- NbMn4Al [F-43m, No. 216]: MACE-MPA-0 (machine-learned potential) unit-cell volume (Z = 4) 305.1 Å³, volume per atom 12.71 Å³
- NbVN2 [Pmm2, No. 25]: PBEsol unit-cell volume (16 atoms) 153.0 Å³
- ScLuO3 [P3m1, No. 156]: LDA unit-cell volume 56.61 Å³, number of formula units Z 1, volume per atom 11.32 Å³
- Ni2BC [P-1, No. 2]: PET-OMat-S (machine-learned potential) unit-cell volume 68.73 Å³, number of formula units Z 2
- MgMnP [P4/nmm, No. 129]: SOGGA unit-cell volume (6 atoms) 83.74 Å³, volume per atom 13.96 Å³
- Sr5Ag [P4/mmm]: PBEsol unit-cell volume (Z = 1) 260.0 Å³, volume per atom 43.34 Å³
- KMoO3 [Pm-3m, No. 221]: r2SCAN+rVV10 unit-cell volume (Z = 1) 59.70 Å³, volume per atom 11.94 Å³
- AgAlTiS4 [C2, No. 5]: HSE06 unit-cell volume 977.9 Å³, number of atoms in the cell 42
- CuMoO4-III [P-1]: r²SCAN (remark: not the ground state) unit-cell volume (12 atoms) 133.4 Å³, volume per atom 11.12 Å³
- Hf3GaN2 [Immm, No. 71]: PBEsol unit-cell volume (Z = 2) 167.4 Å³
- In6P5As [P3m1]: PET-MAD-S 1.6 (machine-learned potential) unit-cell volume 313.8 Å³, number of formula units Z 1
- CoAlCrBSe6 [R3, No. 146]: r²SCAN unit-cell volume (hexagonal axes, 120 atoms) 2282 Å³